Calculated properties

With DFT (r2SCAN), we obtain for tetragonal NaGaS2 [No. 122] an E_above_hull of 0.0 meV atom⁻¹, an E_coh per atom of 3.59 eV/atom and a mass per unit volume of 2.86 g/cm³. Calculations on monoclinic ordered InGaSe1.5Te1.5 [No. 10] with PET-OMAD-S (machine-learned potential) (remark: doubtful: it includes the strain energy of another functional's geometry) yield an enthalpy of formation of -0.3 eV/atom. With DFT (r2SCAN), we obtain for tetragonal Y2NiRh4As3 [No. 115] a Bader volume averaged over Y sites of 15.1 Å3, a Bader volume averaged over Ni sites of 12.9 Å3, a Bader volume averaged over Rh sites of 18.6 Å3 and a Bader volume averaged over As sites of 17.6 Å3. With DFT (r2SCAN), we obtain for tetragonal RhPdGaAl [No. 99] a plasma energy of 6.00 eV, a Fermi-surface rms average of vF of 7.63 ×10⁵ m/s, a ρλ of 11.8 ×10⁻¹⁶ Ω m², a smallest principal plasma frequency of 5.24 eV, a Drude plasma energy (maximum over directions) of 7.28 eV and a product of bulk resistivity and mean free path (ρ0λ) along the optimal axis of 9.24 ×10⁻¹⁶ Ω m². Calculations on triclinic C16H24CaN6O10S4 [No. 2] with r²SCAN+rVV10 yield an E_above_hull of 191 meV atom⁻¹, an E_coh per atom of 4.61 eV/atom and a mass per unit volume of 1.69 g/cm³. Calculations on a v_O center in distorted-rutile NbO2 [No. 88] (Wyckoff site 16f, x = 0.12, y = 0.01, z = 0.26, optimal growth conditions for forming this defect) with r²SCAN with HSE06 band edges (remark: further charges may be stable; The perfect crystal gains by a distortion that a defect or a carrier set off in another calculation, so it is probably unstable at 0 K, and these numbers are for the undistorted form) yield a defect formation energy at mid-gap of 1.90 eV. With DFT (r2SCAN), we obtain for NiPt2Sn4 [R-3m] a plasma energy of 6.07 eV, a Fermi-surface rms average of vF of 9.36 ×10⁵ m/s, a ρλ of 12.7 ×10⁻¹⁶ Ω m², a smallest principal plasma frequency of 4.36 eV, a Drude plasma energy (maximum over directions) of 6.76 eV and a product of bulk resistivity and mean free path (ρ0λ) along the optimal axis of 10.3 ×10⁻¹⁶ Ω m². With DFT (r2SCAN), we obtain for monoclinic Na2CaGe6O14 [No. 5] a Ca quadrupolar coupling constant CQ (absolute value) of 3.51 MHz and a max. NQR freq. (Ca) of 0.719 MHz. Calculations on an Al_Ti center in monoclinic Pb3ZrTi2O9 [No. 8] (on the 2a site, fractional coordinates 0.31, 0, 0.82) with r²SCAN with HSE06 band edges yield a luminescence band width at 300 K for capture of an electron by the defect with charge 0 of 0.55 eV. With r²SCAN+rVV10, we obtain for monoclinic Ba2Ag2Se3 [No. 12] an energy offset between the first and second valence bands of 0.06 eV. With Boltzmann equation in r²SCAN+rVV10, we obtain for BaNpO4 [Pbcm] a relative coherence contribution to the lattice thermal conductivity at 300 K (BTE, r2SCAN) of 8.33 % and a ⟨Γ/ω⟩ (phonon BTE, r2SCAN, 300 K) of 2.03 %. With DFT (r2SCAN), we obtain for orthorhombic SrAg2AlSi [No. 44] a rigidity modulus of 32.3 GPa, a Young's modulus of 84.1 GPa, a Poisson's ratio (μ) of 0.30, a mass per unit volume of 5.62 g/cm³, an inverse volume compressibility of 70.0 GPa and a universal elastic anisotropy index of 0.38. Calculations on 119Sn Mössbauer spectroscopy of tetragonal Rb2CdSnO4 [No. 82] with DFT (r2SCAN) yield a Sn Mössbauer shift δ (w.r.t. CaSnO3 or SnO2) of 0.61 mm/s, a QS(Sn) of -0.49 mm/s, a principal component of the electric field gradient at the tin site of 5.95 ×10²¹ V/m² and a Sn quadrupolar asymmetry parameter ηQ of 0.00. Calculations on Rb2NbBr6 [C2/m] with MACE-MPA-0 (machine-learned potential) yield an atomic volume of 36 Å³ per atom. With r²SCAN+rVV10, we obtain for monoclinic AlTeBr [No. 12] a m*h,b of 0.44 m0, a m*h (22° off [101]) of 1.4 m0 and a m*h (22° off [10−1]) of 3.1 m0. With DFT (r2SCAN), we obtain for monoclinic Sr6RhAu2N [No. 14] an atomic volume of 30 Å³ per atom.